VCr₂GeB₄ in No. 47 (non-spin-polarized) was studied in r2SCAN, where its ρ equals 6.45 g cm⁻³, its crystal binding energy relative to isolated atoms equals 5.38 eV per atom and its total density of states (TDOS) at E_F equals 0.395 per eV per atom.